DFT results

r2SCAN run on AlB2-type MgB2 [P6/mmm, No. 191] finished: tensile strain at the peak stress = 20 %, ideal tensile strength along c = 30.3 GPa
r2SCAN run on Fe2Ga3 [P-3m1] finished: tensile strain at the peak stress = 16 %, ideal tensile strength along c = 19.3 GPa